Computed values

Compound	Symmetry	Theory	Result
tetragonal Pt₂AuB₂	I4/mmm	r2SCAN	nearest-neighbour Pt–B distance 2.12 Å; nearest-neighbour Pt–Au distance 2.86 Å
orthorhombic Ag₂PdF₅	Immm	r2SCAN	nearest-neighbour Pd–F distance 1.96 Å; nearest-neighbour Ag–F distance 2.48 Å
rhombohedral ZnSn₄Sb₅	R3m	r²SCAN+rVV10	nearest-neighbour Zn–Sb distance 2.58 Å; nearest-neighbour Sn–Sb distance 2.80 Å
monoclinic AgZn₃(CO₃)₄	C2	r2SCAN	nearest-neighbour C–O distance 1.27 Å; nearest-neighbour Zn–O distance 2.02 Å; nearest-neighbour Ag–O distance 2.26 Å
rhombohedral Rb₂Pu₃TiO₁₂	R-3m	r2SCAN	nearest-neighbour Ti–O distance 1.94 Å; nearest-neighbour Pu–O distance 1.96 Å; nearest-neighbour Rb–O distance 3.29 Å
rhombohedral TiTe₂	R-3m	r²SCAN+rVV10	nearest-neighbour Ti–Te distance 2.77 Å
monoclinic CsMo₃O₉	C2/m	r²SCAN+U	nearest-neighbour Mo–O distance 1.68 Å; nearest-neighbour Cs–O distance 2.97 Å
hexagonal CaZnGe	P6₃/mmc	r2SCAN	nearest-neighbour Zn–Ge distance 2.46 Å; nearest-neighbour Ca–Zn distance 3.21 Å
IO3	P-1	r²SCAN+rVV10	nearest-neighbour I–O distance 1.75 Å
tetragonal Au(BF₄)F	P4/n	r2SCAN	nearest-neighbour B–F distance 1.40 Å; nearest-neighbour Au–F distance 2.04 Å
tetragonal CaSmCuO₃Cl	P4/nmm	r2SCAN	nearest-neighbour Cu–O distance 1.94 Å; nearest-neighbour Sm–O distance 2.29 Å; nearest-neighbour Ca–O distance 2.47 Å; nearest-neighbour Cu–Cl distance 2.72 Å
rhombohedral CeZnAsN	R-3m	r2SCAN	nearest-neighbour Ce–N distance 2.24 Å; nearest-neighbour Zn–As distance 2.45 Å
tetragonal GeVO₄	I-4	r²SCAN+U	nearest-neighbour Ge–O distance 1.75 Å; nearest-neighbour V–O distance 1.78 Å
rhombohedral La₅Al₉	R-3m	r2SCAN	minimum Al–Al interatomic distance 2.72 Å; nearest-neighbour La–Al distance 3.10 Å
monoclinic C₁₀H₁₂CuN₂O₈S₂	P2₁/c	r²SCAN+rVV10	nearest-neighbour H–O distance 0.98 Å; nearest-neighbour H–C distance 1.08 Å; nearest-neighbour N–C distance 1.34 Å; minimum C–C interatomic distance 1.38 Å; nearest-neighbour O–S distance 1.46 Å; nearest-neighbour N–Cu distance 1.98 Å
monoclinic La₃Ag₄Al₂	C2/m	r2SCAN	nearest-neighbour Ag–Al distance 2.68 Å; nearest-neighbour La–Ag distance 3.22 Å
tetragonal Mo₂MnB₂	P4/mbm	r2SCAN	minimum B–B interatomic distance 1.84 Å; nearest-neighbour Mo–B distance 2.34 Å; nearest-neighbour Mn–B distance 2.35 Å
monoclinic LiUBr₅	C2/c	r²SCAN+U	nearest-neighbour Li–Br distance 2.53 Å; nearest-neighbour U–Br distance 2.75 Å
RbLaTeCl2	Cmcm	r²SCAN+rVV10	nearest-neighbour La–Cl distance 2.74 Å; nearest-neighbour Rb–Cl distance 3.25 Å; nearest-neighbour La–Te distance 3.26 Å
orthorhombic ScFeIn₂	Cmcm	r2SCAN	nearest-neighbour Fe–In distance 2.69 Å; nearest-neighbour Sc–Fe distance 3.00 Å
FeRh3	I4/mmm	r2SCAN	nearest-neighbour Fe–Rh distance 2.66 Å; minimum Rh–Rh interatomic distance 2.67 Å
orthorhombic La₃Pd₂Pt₂Ge₄	Immm	r2SCAN	nearest-neighbour Pt–Ge distance 2.48 Å; nearest-neighbour Pd–Ge distance 2.51 Å; nearest-neighbour La–Ge distance 3.23 Å; nearest-neighbour La–Pt distance 3.25 Å
hexagonal Y₁₀FeCd₃	P6₃/mmc	r2SCAN	nearest-neighbour Y–Fe distance 2.75 Å; nearest-neighbour Y–Cd distance 3.10 Å
Li4Hf3S8	R-3m	r2SCAN	nearest-neighbour Li–S distance 2.40 Å; nearest-neighbour Hf–S distance 2.54 Å; minimum Li–Li interatomic distance 2.60 Å